Simulation summary

1. wurtzite-derived Mg2SbN3 [Cmc21], Sb on Mg's site, in equilibrium with the phases into which the crystal would decompose: r2SCAN with HSE06 band edges (remark: further charges may be stable) E_form (EF at midgap) 2.02 eV
2. La2NiRh4Ge3 [P-4m2]: r2SCAN bulk modulus B 142 GPa
3. monoclinic ZrO2 [P21/c], C on O's site next to Ga on Zr's site: r2SCAN pairing energy (energy cost of separating the pair) for C(O)••• + Ga(Zr)′ → (C(O)–Ga(Zr))•• 2.34 eV, pairing energy (energy cost of separating the pair) for C(O)•• + Ga(Zr)′ → (C(O)–Ga(Zr))• 2.17 eV, pairing energy (energy cost of separating the pair) for C(O)′′ + Ga(Zr)′ → (C(O)–Ga(Zr))′′′ 0.22 eV
4. monoclinic Ba₂Ni₂ClF₇ [P2₁/m]: r2SCAN+U electron effective mass mn* (density of states) 7.7 m0, Nc at 300 K 5.3e+20 per cm³, ΔE to next CB (same spin) 0.00 eV, energy distance to the bottom of the conduction band of opposite spin 0.05 eV, valence-band hole effective mass 6.1 m0, density-of-states mass md* for holes 6.1 m0
5. monoclinic AuCu₂Sn₄ [C2/m]: rev-vdW-DF2 calculated Eg 0.00 eV
6. tetragonal AuInSn [P4₂/mmc]: r2SCAN reflectance at 450 nm 69 %, reflectance at 550 nm 76 %, reflectance at 633 nm 74 %, reflectance at 650 nm 74 %
7. triclinic Sr₂La₂MgRuO₈ [P-1]: r2SCAN fractional change in magnetic moment per fractional change in volume 0.45, hydrostatic bulk modulus 132 GPa
8. ThIr3Si2 [P6/mmm]: r2SCAN+rVV10 cell volume per atom 16.5 A^3/atom
9. orthorhombic CaYSn₂ [Pmc2₁]: r2SCAN small-sphere absorption in water over the 400–700 nm range 13 μm²/μm³, small-sphere absorption in water over the 700–1350 nm range 7.5 μm²/μm³
10. Mg2TiTaN4 [P2/m]: r2SCAN ρλ figure of merit along the worst transport axis 28.5 ×10⁻¹⁶ Ω m²
11. CsLiSnBr6 [P312]: HSE06 calculated Eg 3.15 eV
12. monoclinic Cu₂HgBr₆ [C2/c]: r2SCAN+U+rVV10 energy above the convex hull 76 meV per atom, mass density 5.35 g/cm^3, formation energy with SOC -0.405 eV per atom
13. Sr6SbSe4 [Cmcm]: r2SCAN+rVV10 saturation magnetization 0.032 T
14. cubic perovskite cesium strontium trifluoride, conduction-band electrons: r2SCAN with spin–orbit coupling Seebeck coefficient at 300 K and a carrier concentration of 1e+18 cm⁻³ -396 uV/K, Seebeck coefficient at 300 K and a carrier concentration of 1e+19 cm⁻³ -206 uV/K, Seebeck coefficient at 300 K and a carrier concentration of 1e+20 cm⁻³ -65 uV/K
15. monoclinic BaSrAu [P2/m]: r2SCAN mass density 5.026 g/cm^3, mean nearest-neighbour (NN) spacing 3.175 Å, average distance between Ba and its 3 nearest neighbours 3.222 Å, average distance between Sr and its 3 nearest neighbours 3.165 Å
16. 6H-rubidium magnesium hydride, conduction-band electrons: r2SCAN with spin–orbit coupling Seebeck coefficient at 300 K and a carrier concentration of 1e+18 cm⁻³ -376 uV/K, Seebeck coefficient at 300 K and a carrier concentration of 1e+19 cm⁻³ -189 uV/K, Seebeck coefficient at 300 K and a carrier concentration of 1e+20 cm⁻³ -58 uV/K